crystal; space group; method; result
HfNbN₂ (hafnium niobium nitride); Pmmn, No. 59; PBEsol; unit-cell volume (8 atoms) 86.84 Å³
wurtzite GaN; P63mc; MACE-MPA-0 (machine-learned potential); unit-cell volume (4 atoms) 46.70 Å³
Mg4Be3S6Se; R3m; r²SCAN; unit-cell volume (hexagonal axes, Z = 3) 815.1 Å³
O₉SiSn₂Zn₃; C2, No. 5; HSE06; unit-cell volume (30 atoms) 466.8 Å³